DFT results

Within r2SCAN+rVV10, monolayer α-In2Se3 (octahedral In down) contacted by 1T-TaS2 is found to have an ideal work of separation (unrelaxed) of 0.261 J m-2, an interlayer spacing at the contact of 3.298 Å, a contact work function of 5.198 eV and a shift of the vacuum level caused by the 2D overlayer of -1.138 eV.
A tellurium-site vacancy (V_Te) in cubic ZnTe (in the growth environment that most promotes this defect) was studied in r2SCAN+rVV10 with HSE06 band edges, where its defect formation energy with E_F halfway between the VBM and CBM equals 2.45 eV.